First-principles data

DFT (r2SCAN) predicts that TiGeO4 (space group P2/c) (remark: without LO-TO splitting) has a top zone-centre optical mode of 808 1/cm. vdW-DF-cx gives B2 IrAl (at a pressure of 16 GPa) (remark: without LO-TO splitting) a top zone-centre optical mode of 337 1/cm. MACE-MPA-0 (machine-learned potential) predicts that Ga$_7$PBi$_6$ (space group I$\bar{4}$m2) (remark: without LO-TO splitting) has a top zone-centre optical mode of 269 1/cm. DFT (r2SCAN) predicts that Ca$_3$W$_2$N$_6$ (space group I4/mmm) (remark: has imaginary modes; without LO-TO splitting) has a top zone-centre optical mode of 941 1/cm. revPBE predicts that V2GeC (space group P63/mmc) (remark: without LO-TO splitting) has a top zone-centre optical mode of 664 1/cm. hybrid DFT (HSE06) predicts that LaThN$_2$I (space group P2$_1$/m) (at a pressure of 1 GPa) (remark: without LO-TO splitting) has a top zone-centre optical mode of 619 1/cm. hybrid DFT (HSE06) gives Fe2Zn2Ge (space group P-3m1) (remark: without LO-TO splitting) a top zone-centre optical mode of 260 1/cm. hybrid DFT (HSE06) gives Sc$_2$HfCu (space group P4/mmm) (-0.5% strain applied along the [001] axis) (remark: without LO-TO splitting) a top zone-centre optical mode of 182 1/cm. DFT (r2SCAN) predicts that Ba2YBiO6 (space group Pn-3) (remark: has imaginary modes; without LO-TO splitting) has a top zone-centre optical mode of 706 1/cm. DFT (PBEsol) predicts that Y$_3$RuGa$_3$Ge$_2$ (space group P$\bar{6}$2m) (remark: without LO-TO splitting) has a top zone-centre optical mode of 223 1/cm. GFN1-xTB (tight binding) predicts that C (space group R-3m) (remark: doubtful: the k-mesh, or the interpolation on it, may be too coarse; without LO-TO splitting) has a top zone-centre optical mode of 1516 1/cm. Experimentally, C (diamond, Fd-3m) has a highest zone-centre phonon of 1332.3 cm⁻¹ (Raman). r2SCAN+D4 predicts that Na3TeF (space group Pm-3m) (at 6 GPa) (remark: without LO-TO splitting) has a top zone-centre optical mode of 340 1/cm. DFT (r2SCAN) gives LiBiS$_2$ (space group R$\bar{3}$m) (remark: without LO-TO splitting) a top zone-centre optical mode of 575 1/cm. MACE-MPA-0 (machine-learned potential) gives Na$_2$InBiBr$_6$ (space group R3) (remark: without LO-TO splitting) a top zone-centre optical mode of 151 1/cm. EAM (force field) predicts that FePt4Ni4 (space group I4/mmm) (remark: without LO-TO splitting) has a top zone-centre optical mode of 253 1/cm. DFT (PBEsol) gives TiTaMoCo (space group F$\bar{4}$3m) (remark: without LO-TO splitting) a top zone-centre optical mode of 259 1/cm. rVV10 gives Hf$_2$PtS$_2$Se$_4$ (space group P3m1) (remark: without LO-TO splitting) a top zone-centre optical mode of 300 1/cm. DFT (PBEsol) predicts that Au2Cu2SnSb (space group I4mm) (-2% biaxial strain in the (001) plane) (remark: without LO-TO splitting) has a top zone-centre optical mode of 179 1/cm. DFT (PBEsol) gives RhRu (space group Pm$\bar{3}$m) (lattice parameters set to RhAl values) (remark: without LO-TO splitting) a top zone-centre optical mode of 204 1/cm. DFT (r2SCAN) predicts that CaPtGeSi$_2$ (space group I4mm) (lattice parameters set to CaNiGeSi$_2$ values) (remark: without LO-TO splitting) has a top zone-centre optical mode of 398 1/cm. HISS gives fluorite-type NiSi$_2$ (shear strain of +4.5% between the [110] and [001] directions) (remark: without LO-TO splitting) a top zone-centre optical mode of 365 1/cm. CHGNet 0.3.0 (machine-learned potential) gives Au$_5$Sn (space group R32) (remark: without LO-TO splitting) a top zone-centre optical mode of 59 1/cm. HSE06+D3(BJ) gives C$_9$H$_8$INO$_2$S (space group P$\bar{1}$) (at a pressure of 1.5 GPa) (remark: without LO-TO splitting) a top zone-centre optical mode of 3184 1/cm. DFT (r2SCAN) gives Heusler TiRu$_2$Sn (space group Fm$\bar{3}$m) (remark: without LO-TO splitting) a top zone-centre optical mode of 231 1/cm. DFT (PBEsol) predicts that Mo5Nb3 (space group P4/mmm) (remark: without LO-TO splitting) has a top zone-centre optical mode of 264 1/cm. DFT (r2SCAN) gives LaCuW2O8 (space group P-1) (remark: has imaginary modes; without LO-TO splitting) a top zone-centre optical mode of 908 1/cm. DFT (r2SCAN) predicts that BaInPdCd (space group R3m) (remark: without LO-TO splitting) has a top zone-centre optical mode of 150 1/cm. HISS+SOC predicts that NaCu$_2$VSe$_4$ (space group P$\bar{4}$2m) (lattice parameters set to AgCu$_2$VSe$_4$ values) (remark: without LO-TO splitting) has a top zone-centre optical mode of 381 1/cm. SevenNet-0 (machine-learned potential) gives L12 TiIr$_3$ (remark: without LO-TO splitting) a top zone-centre optical mode of 168 1/cm. DFT (r2SCAN) gives KNaSmTaO$_5$ (space group P4/nmm) (remark: without LO-TO splitting) a top zone-centre optical mode of 821 1/cm. PET-MAD-S 1.6 (machine-learned potential) predicts that Mg2Zn3Se4Te (space group R3m) (remark: without LO-TO splitting) has a top zone-centre optical mode of 332 1/cm. DFT (PBEsol) predicts that TaV3Ga2C2 (space group P3m1) (remark: without LO-TO splitting) has a top zone-centre optical mode of 710 1/cm.